Simulation summary

When YSeF (P21/m) is calculated with r2SCAN, the lattice vibrational free energy at 50 K is 35 meV per atom, the lattice vibrational free energy at 100 K is 31 meV per atom, the lattice vibrational free energy at 200 K is 13 meV per atom, the lattice vibrational free energy at 298 K is -15 meV per atom, the lattice vibrational free energy at 600 K is -144 meV per atom and the lattice vibrational free energy at 1000 K is -375 meV per atom.

We ran r2SCAN on rhombohedral La6 O12 W1 (#148) and found that its lattice vibrational free energy at 50 K is 53 meV per atom, its lattice vibrational free energy at 100 K is 51 meV per atom, its lattice vibrational free energy at 200 K is 39 meV per atom, its lattice vibrational free energy at 298 K is 18 meV per atom, its lattice vibrational free energy at 600 K is -84 meV per atom and its lattice vibrational free energy at 1000 K is -277 meV per atom.

When monoclinic Bi1 F1 O2 Sr1 (#11) is calculated with r2SCAN, the lattice vibrational free energy at 50 K is 45 meV per atom, the lattice vibrational free energy at 100 K is 42 meV per atom, the lattice vibrational free energy at 200 K is 26 meV per atom, the lattice vibrational free energy at 298 K is 0.0 meV per atom, the lattice vibrational free energy at 600 K is -117 meV per atom and the lattice vibrational free energy at 1000 K is -331 meV per atom.

When trigonal Mn1 P1 S3 (#162) is calculated with r2SCAN+rVV10, the lattice vibrational free energy at 50 K is 48 meV per atom, the lattice vibrational free energy at 100 K is 45 meV per atom, the lattice vibrational free energy at 200 K is 31 meV per atom, the lattice vibrational free energy at 298 K is 8 meV per atom, the lattice vibrational free energy at 600 K is -102 meV per atom and the lattice vibrational free energy at 1000 K is -305 meV per atom.

When monoclinic Mn1 S6 Sc1 Y2 (#14) is calculated with r2SCAN, the lattice vibrational free energy at 50 K is 38 meV per atom, the lattice vibrational free energy at 100 K is 35 meV per atom, the lattice vibrational free energy at 200 K is 20 meV per atom, the lattice vibrational free energy at 298 K is -5 meV per atom, the lattice vibrational free energy at 600 K is -125 meV per atom and the lattice vibrational free energy at 1000 K is -342 meV per atom.

We ran r2SCAN on tetragonal Al2 Mg1 N4 Si1 (#121) and found that its lattice vibrational free energy at 50 K is 99 meV per atom, its lattice vibrational free energy at 100 K is 99 meV per atom, its lattice vibrational free energy at 200 K is 96 meV per atom, its lattice vibrational free energy at 298 K is 88 meV per atom, its lattice vibrational free energy at 600 K is 34 meV per atom and its lattice vibrational free energy at 1000 K is -87 meV per atom.

We ran r2SCAN+rVV10 on tetragonal Cd1 Cl5 Cs1 Tl2 (#140) and found that its lattice vibrational free energy at 50 K is 16 meV per atom, its lattice vibrational free energy at 100 K is 6 meV per atom, its lattice vibrational free energy at 200 K is -28 meV per atom, its lattice vibrational free energy at 298 K is -74 meV per atom, its lattice vibrational free energy at 600 K is -259 meV per atom and its lattice vibrational free energy at 1000 K is -565 meV per atom.

We ran r2SCAN+rVV10 on tetragonal Cs1 Se4 Y1 (#125) and found that its lattice vibrational free energy at 50 K is 22 meV per atom, its lattice vibrational free energy at 100 K is 16 meV per atom, its lattice vibrational free energy at 200 K is -11 meV per atom, its lattice vibrational free energy at 298 K is -48 meV per atom, its lattice vibrational free energy at 600 K is -208 meV per atom and its lattice vibrational free energy at 1000 K is -479 meV per atom.